Computed values

[PET-OMat-S (machine-learned potential)] rhombohedral B7As3Sb4 [R3]: unit cell volume (hexagonal axes) = 688.2 Å³, number of formula units Z = 3
[r²SCAN] cubic Sr2BaO [Fd-3m]: unit cell volume (Z = 8) = 1388 Å³, volume per atom = 43.38 Å³
[GGA-PBEsol] tetragonal AlSc2N3 [I4/mmm]: unit cell volume (Z = 2) = 124.1 Å³
[r²SCAN] orthorhombic PbIr [Cmcm]: unit cell volume = 168.1 Å³, number of formula units Z = 4